Calculated properties

DFT-r2SCAN predicts that LaNi₂GeSb [P4/nmm, #129] (remark: metallic, and in good metals electrons carry most of the heat) has a longitudinal sound speed of 4.63 km/s and a minimum lattice thermal conductivity of 0.74 W/(m K).